Simulation summary

Al2SiTe [P-3m1] / r2SCAN+rVV10 / unit cell volume: 207.8 Å³ / number of atoms in the cell: 8 / volume per atom: 25.97 Å³
AuSn2 [I4/mmm] / PBEsol / unit cell volume (Z = 2): 137.5 Å³
NbMoAs4 [P2/m] / HSE06 / unit cell volume: 206.3 Å³ / number of atoms in the cell: 12
Ca3CuGa3 [C2/m] / r²SCAN / unit cell volume: 653.0 Å³ / number of atoms in the cell: 28 / volume per atom: 23.32 Å³
NiVO3 [I4mm] / r²SCAN / unit cell volume (Z = 2): 135.7 Å³
nisbite (NiSb2) / PET-MAD-S 1.6 (machine-learned potential) / unit cell volume (6 atoms): 127.1 Å³ / volume per atom: 21.19 Å³
Ti4RhCu3 [P4mm] / rMS-RPBEl / unit cell volume: 116.1 Å³ / number of formula units Z: 1
Rb3Cd2CrCl9 [C2/m] / r2SCAN+U+rVV10 / unit cell volume (Z = 2): 803.1 Å³ / volume per atom: 26.77 Å³
SrScAgTe3 [Cmcm] / r²SCAN / unit cell volume (Z = 4): 707.6 Å³ / volume per atom: 29.48 Å³
Y3AlN4 [R-3m] / r²SCAN / unit cell volume (hexagonal axes, Z = 3): 313.2 Å³ / volume per atom: 13.05 Å³
Ti6InSn [Pm-3] / PBEsol / unit cell volume: 138.9 Å³ / number of formula units Z: 1
Ta19Ir18Cu3 [P4/mmm] / r²SCAN / unit cell volume (40 atoms): 622.4 Å³